* interfacial B occupying Al or In lattice sites in the In$_{0.5}$Al$_{0.5}$As/InP(001) heterostructure, 1.43×10¹⁴ atoms/cm²: r2SCAN energy relative to the main interface site (in place of In, in the interior of InP) 0.09 eV, energy relative to the main interface site (in place of In, in the seventh atomic layer of InP) 0.09 eV, energy relative to the main interface site (in place of In, in the third atomic layer of InP) 0.00 eV, energy relative to the main interface site (in place of In, in the first atomic layer of InP) 0.05 eV, energy relative to the main interface site (in place of Al, in the second atomic layer of In0.5Al0.5As) 0.14 eV, energy relative to the main interface site (in place of In, in the interior of In0.5Al0.5As) 0.34 eV